When ZnFe(CO3)2 (space group R-3) is calculated with Boltzmann equation in r²SCAN+U (remark: without scattering by spins), the ratio of κph along the most conductive direction to that along the least conductive (300 K, Boltzmann equation, r²SCAN+U) is 1.15, the smallest principal value of the lattice thermal conductivity tensor at 300 K from the Boltzmann transport equation with r²SCAN+U is 5.14 W/(m K) and the mean phonon thermal conductivity κph at 300 K calculated using r2SCAN with a Hubbard U correction is 5.46 W/(m K).